1. BaMgBiF (101) surface (P4/nmm), Ba termination above MgF: r²SCAN+rVV10 surface relaxation Δz of the outer Ba atoms (relative to the slab center, outward positive) -0.34 angstrom
2. Hf2TiPd2Cu2As4 (Pm): HSE calculated bandgap 0.00 eV
3. La3SbN2 (Pmmn): r²SCAN κ_ph,a (300 K, r2SCAN BTE) 3.73 W m⁻¹ K⁻¹, BTE-calculated b-direction phonon thermal conductivity κ_ph at 300 K in r2SCAN 3.10 W m⁻¹ K⁻¹, κ_L,c(300 K) from DFT (r2SCAN) + phonon BTE 3.01 W m⁻¹ K⁻¹, MFP below which phonons contribute 50% of κ_lat at 300 K (r²SCAN, BTE) 13.2 nm, isotopically pure average lattice thermal conductivity at 300 K (r2SCAN, BTE) 3.28 W m⁻¹ K⁻¹, r2SCAN BTE 4ph share of heat-carrying phonon scattering at T = 300 K 7.9 %
4. Co10OsB3 (Fm-3m): r²SCAN ρ 9.71 g cm⁻³, cohesive energy of the solid 5.32 eV/atom, N(E_F) 0.57 per eV per atom